Simulation summary

- SnS2 (P42/nmc): r2SCAN+rVV10 total spin moment per formula unit 0.00 μB
- Co2NiRu5 (I4/mmm, no. 139): DFT-PBEsol (remark: another spin order may be lower) total magnetic moment per formula unit 1.1 μB
- La12Cu6O25 (C2, no. 5): DFT-r2SCAN total spin moment per formula unit 0.00 μB
- KCu3Te3 (Pm-3n, no. 223): r2SCAN+rVV10 magnetic moment 0.00 μB/formula unit